Computed values

BaMg2O3 (space group Immm)
functional: WC
conventional cell volume: 160.4 Å³
number of formula units Z: 2

T2-MgAl2C2 (space group P-3m1)
functional: r²SCAN
conventional cell volume (Z = 1): 57.00 Å³
volume per atom: 11.40 Å³

C14 ScRu2
functional: PET-OMat-S (machine-learned potential)
conventional cell volume (12 atoms): 196.9 Å³
volume per atom: 16.40 Å³

Sc16WMo7O48 (space group Fmmm)
functional: r2SCANh
conventional cell volume: 3341 Å³
number of atoms in the cell: 288

trigonal Ga2MoO6 (space group P-31m)
functional: r2SCAN+rVV10
conventional cell volume: 89.10 Å³
number of atoms in the cell: 9

MgCd3 (space group Pm-3m)
functional: PBEsol
conventional cell volume (4 atoms): 82.33 Å³
volume per atom: 20.58 Å³

cubic IrGaGe (space group F-43m)
functional: r²SCAN
conventional cell volume: 205.1 Å³
number of atoms in the cell: 12

cubic TaPt3 (space group Pm-3m)
functional: SevenNet-0 (machine-learned potential)
conventional cell volume (Z = 1): 63.88 Å³

tetragonal Ag3NbSe4 (space group P-42m)
functional: PET-OMAD-S (machine-learned potential)
conventional cell volume: 197.9 Å³
number of formula units Z: 1
volume per atom: 24.74 Å³

monoclinic AlGa2As3 (space group Cm)
functional: PBEsol
conventional cell volume: 272.7 Å³
number of atoms in the cell: 12

rhombohedral Ag6Cu (space group R-3)
functional: HSE06
conventional cell volume (hexagonal axes): 356.5 Å³
number of formula units Z: 3

ScInAlGaN4 (space group Imma)
functional: PET-OMat-S (machine-learned potential)
conventional cell volume (32 atoms): 341.8 Å³

orthorhombic HfZrSi2O8 (space group C222)
functional: PBEsol
conventional cell volume: 273.4 Å³
number of formula units Z: 2

rock-salt TaC (space group Fm-3m)
functional: PBE
conventional cell volume: 89.84 Å³
number of atoms in the cell: 8

Ba10NiTi8NbO30 (space group I4/mmm)
functional: r2SCAN+U
conventional cell volume (Z = 2): 1296 Å³

MgZnC (space group P-43m)
functional: r²SCAN
conventional cell volume: 145.9 Å³
number of formula units Z: 4

rhombohedral CaSn3Te4 (space group R-3m)
functional: r2SCAN+rVV10
conventional cell volume (hexagonal axes): 770.4 Å³
number of formula units Z: 3

monoclinic CaZrSb2 (space group Cm)
functional: PBEsol
conventional cell volume: 220.2 Å³
number of formula units Z: 2

trigonal Sr2CdZnO2Te2 (space group P3m1)
functional: MACE-MPA-0 (machine-learned potential)
conventional cell volume: 203.5 Å³
number of formula units Z: 1

α-GaPO4 (space group P3121)
functional: HSE06
conventional cell volume (18 atoms): 239.8 Å³
volume per atom: 13.32 Å³

trigonal GeTi3O8 (space group P312)
functional: r²SCAN
remark: doubtful
conventional cell volume (24 atoms): 552.0 Å³
volume per atom: 23.00 Å³

orthorhombic TiV2Mn (space group Immm)
functional: vdW-DF
conventional cell volume: 110.8 Å³
number of formula units Z: 2

trigonal Lu2ZrN3 (space group P-3m1)
functional: r²SCAN
conventional cell volume (6 atoms): 76.56 Å³

Hf2SnS6 (space group P-3m1)
functional: PBE+D3(BJ)
conventional cell volume: 196.8 Å³
number of formula units Z: 1
volume per atom: 21.86 Å³